Crystal  Symmetry  Theory  Remark  Result
Ag₂PtCuAl₂  C2, no. 5  AM05  doubtful: the cells may differ in a second way, such as a distortion that only some of them made, so their differences needn't come from the stated change  unit cell volume (Z = 2) 180.4 Å³
HoTi₅₃C₂₇N₂₇  P1, no. 1  r2SCAN  -  unit cell volume 1067 Å³; number of formula units Z 1